DFT results

Cs2PbF2Br2Cl2 (Fmmm) by HSE -> computed band gap 2.75 eV